crystal; space group; functional; net magnetic moment [μB per formula unit]
CdP2; Pna21; r2SCAN+rVV10; 0.00
CuTlC₂O₆; R3̄, rhombohedral; PBE; 0.34